First-principles data

We ran r2SCAN+rVV10 on Tl3Y3NpSe8 (space group R-3m) and found that its unit cell volume (hexagonal axes, 45 atoms) is 1365 Å³.
We ran GAM on Mo$_{4}$NbTa (space group P$\bar{3}$m1, no. 164) and found that its unit cell volume is 98.79 Å³ and its number of atoms in the cell is 6.
We ran rev-vdW-DF2 on Ta6NbPdS (space group P4/nmm) and found that its unit cell volume is 309.1 Å³, its number of atoms in the cell is 18 and its volume per atom is 17.17 Å³.
When Ta$_{2}$BP (space group P6$_{3}$/mmc, no. 194) is calculated with DFT-r2SCAN, the unit cell volume (8 atoms) is 111.7 Å³.
When Ni$_{2}$TiHfSi$_{8}$ (space group P2/m, no. 10) is calculated with DFT (LDA), the unit cell volume is 174.8 Å³ and the number of atoms in the cell is 12.
When orthorhombic CaZrO3 (space group Pnma) is calculated with DFT-r2SCAN, the unit cell volume is 258.0 Å³ and the number of formula units Z is 4.
When SrV2PdSe8 (space group P-3) is calculated with PET-MAD-S 1.6 (machine-learned potential), the unit cell volume is 296.7 Å³ and the number of formula units Z is 1.
When LiSiBO4 (space group I-4) is calculated with DFT-r2SCAN, the unit cell volume is 131.6 Å³ and the number of formula units Z is 2.